compound	symmetry	theory	result
ZnSiO3	Cm, monoclinic	PBEsol	unit cell volume 199.0 Å³; number of formula units Z 4
Mo2TaTi	Fm-3m, cubic	EAM (force field)	unit cell volume 264.0 Å³; number of atoms in the cell 16